Cs2WOF5 (I4mm) by HSE06 -> max abs(m) in W atomic spheres 0.36 μB
Ac2CuSnO6 (C2/m) by HSE06 -> max abs(m) in Cu atomic spheres 0.76 μB
Ag3BrF3 (C2/m) by HSE06 -> max abs(m) in Ag atomic spheres 0.21 μB, max abs(m) in Br atomic spheres 0.21 μB
Li3Ca2PtO6 (C2/m) by HSE06 -> max abs(m) in Pt atomic spheres 0.41 μB, max abs(m) in O atomic spheres 0.10 μB
Sr4MnTi3O12 (Im-3m) by HSE06 -> max abs(m) in Mn atomic spheres 2.60 μB